DFT results

crystal  symmetry  functional  E_form [eV per atom]
Rb3H6TeO6Cl3  R-3c  DFT-r2SCAN  -1.41
HfSn2PtS8  P2/m  r2SCAN+D3(BJ)  -0.85
Ta3Ru  Immm  DFT-PBEsol  -0.24
RuFe2ZnC  P4/mmm  DFT-PBEsol  0.01